DFT results

CaFe₅Si₃ in Cmcm by DFT-r2SCAN -> formation energy -0.24 eV/atom
CoPt₄Ni₃Si₄ in Pm by DFT-PBEsol -> formation energy -0.64 eV/atom
Hg₅Cu₃ in P4/mmm by HSEsol (remark: doubtful: it relaxed to a cell whose proportions differ from the given one's by over 8%) -> theoretical band gap 0.00 eV
Cs2PtH6 in Fm-3m by DFT-r2SCAN -> electrons per atom (filled shells, Cs 5p) 6.0, band centre from the valence band top (filled shells, Cs 5p) -6.66 eV, electrons per atom (filled shells, Pt 5d) 8.8, band centre from the valence band top (filled shells, Pt 5d) -1.67 eV, electrons per atom (filled shells, H 1s) 1.3, band centre from the valence band top (filled shells, H 1s) -1.32 eV
Sc₃CoAs₂ in Pnma by DFT-r2SCAN -> states at the Fermi level 0.33 per eV per atom
LaScIn2 in P4/mmm by DFT-r2SCAN -> nearest neighbours (Sc–In) 3.09 Å, nearest neighbours (La–In) 3.43 Å
Au₆TaNbS₈ in P-4m2 by r2SCAN+D3(BJ) (remark: doubtful) -> mean electronic relative permittivity 6.866, long-wavelength refractive index (mean over directions) 2.620
Ba₆Au₅Sb in Immm by DFT-r2SCAN -> interband ε2 (0.5 eV) 46, interband ε2 (0.75 eV) 24, interband ε2 (1 eV) 13, interband ε2 (1.25 eV) 9.5, interband ε2 (1.5 eV) 13, interband ε2 (2 eV) 9.6
LaAg₂PuO₂Se₂ in P4mm by DFT-r2SCAN -> energy above hull 24 meV/atom, cohesive energy 5.04 eV/atom, density 8.37 g/cm³, formation energy with spin-orbit coupling -2.080 eV/atom
LaPuO₅ in C2/c by r2SCAN shifted to the HSE06 gap -> refractive index at long wavelengths 2.17, electronic permittivity 4.69, refractive index at 589 nm 2.28, birefringence at long wavelengths 0.153, birefringence at 589 nm 0.151, Abbe number 12
MnPdGa₂ in P4/mmm by DFT-r2SCAN -> log moment slope with log volume 0.93, hydrostatic bulk modulus 118 GPa
RbAg₃TeSe in P3m1 by DFT-PBEsol -> highest zone-centre vibration of the computed cell 253.4 cm⁻¹, hole mass (harmonic mean over directions) 0.477 m_e, shear modulus (Hill average) 8.05 GPa, Young's modulus (Hill average) 20.09 GPa, elastic constant C11 34.51 GPa, elastic constant C12 11.78 GPa
YCuSnSeS₂ in Cc by BEEF-vdW -> volume 23.3 Å³/atom
YPbSn in Cmcm by DFT-r2SCAN -> mean Bader basin volume (Y) 17.8 Å³, mean Bader basin volume (Pb) 31.4 Å³, mean Bader basin volume (Sn) 33.5 Å³
zinc blende InP in F-43m, Mg_In–V_P by DFT-r2SCAN -> transition level above valence band (+2/0) 0.17 eV
orthorhombic MoO₃(100)/cubic PbS(100) by r2SCAN+rVV10 with HSE06 band edges -> valence offset (film less substrate) -2.62 eV
TiNb2VN4 in Pmm2 by DFT-PBEsol -> lowest optical phonon at the zone centre (negative if imaginary) 199.8 cm⁻¹, electron-phonon coupling constant λ 0.337, electrons' mean free path at 300 K 5.620 nm
MgBeS₂ in I-42d by DFT-HSE06 -> theoretical least direct gap 4.18 eV
Sc₂CoCuSn₂ in P-4m2 by r2SCAN, harmonic -> top of the phonon spectrum by r2SCAN 240 cm⁻¹, lowest phonon among the waves that double the cell (negative if imaginary) by r2SCAN 69 cm⁻¹, ratio of the lowest phonon gap's upper edge to its lower (1 if there is no gap) by r2SCAN 1, root-mean-square displacement of Sn along one axis at 0 K by r2SCAN 0.0352 Å, mean frequency of Sn's vibrations by r2SCAN 128 cm⁻¹, mean force constant of Sn by r2SCAN 124 N/m
Ta₄Nb₃Co₆ in R-3m by DFT-r2SCAN -> states at the Fermi level per eV per atom of its element (Ta 5d) 0.94, states at the Fermi level per eV per atom of its element (Nb 4d) 0.63, states at the Fermi level per eV per atom of its element (Co 3d) 0.80
a-Ge₅₀Te₅₀ by r2SCAN+rVV10 (remark: a learned potential made the glass; this method failed its lab check; its conductivities tend to be low) -> Allen-Feldman thermal conductivity at 300 K 0.174 W/(m K), thermal diffusivity at 300 K 0.131 mm²/s
Ti₄Pd₄Zn in I4/mmm by DFT-r2SCAN -> plasma frequency 2.66 eV, rms Fermi velocity 2.33 ×10⁵ m/s, resistivity times mean free path 17.7 ×10⁻¹⁶ Ω m², lowest plasma frequency 2.44 eV, highest plasma frequency 2.76 eV, resistivity times mean free path along best axis 16.7 ×10⁻¹⁶ Ω m²
Y₂Ni₃AuSi₄ in P-4m2 by DFT-r2SCAN -> interband ε2 (0.5 eV) 33, interband ε2 (0.75 eV) 27, interband ε2 (1 eV) 22, interband ε2 (1.25 eV) 21, interband ε2 (1.5 eV) 19, interband ε2 (2 eV) 12
Rb₂La₂USe₆ in C2/m by r2SCAN+rVV10 -> energy above hull 35 meV/atom, cohesive energy 4.85 eV/atom, density 4.93 g/cm³, formation energy with spin-orbit coupling -1.915 eV/atom